Computed values

Formula; Symmetry; System; Method; Remark; Result
MnFe2Pt3; P2/m; -; DFT-PBEsol; not the ground state; lowest optical phonon at the zone centre (negative if imaginary) 54.62 cm⁻¹
Ca8Fe5Al3O20; P1; -; DFT-HSE06; -; calculated least direct gap 3.60 eV
YbPdPb; P-62m; -; DFT-r2SCAN; -; "permittivity at 633 nm (ε1) -4.9; permittivity at 633 nm (ε2) 23"
Ta2Si; I4/mcm; Au on the Si site, 1 in 8; vdW-DF; -; density of states within about 0.4 eV of the Fermi level 0.605 states/eV per atom
BaAg2SnTeS2Se; P1; -; SevenNet-l3i5 (machine-learned potential); -; volume 29.1 Å³/atom
TlYMo2O8; P-3m1; -; DFT-r2SCAN; -; "electron mass (in the ab plane) 1.2 m_e; electron mass (along c) 40 m_e"
Ti2Mo2S5Se3; P3m1; +1.12% shear strain between [11-20] and [1-100]; rVV10; -; "density of states within about 0.4 eV of the Fermi level 0.308 states/eV per atom; energy relative to the unstrained cell 0.394 meV/atom; shear stress 0.572 GPa"
Ba2Pd4ZnSn3; P-4m2; -; DFT-r2SCAN; -; "absorption of a small sphere in water (400 to 700 nm) 33 μm²/μm³; absorption of a small sphere in water (700 to 1350 nm) 6.0 μm²/μm³"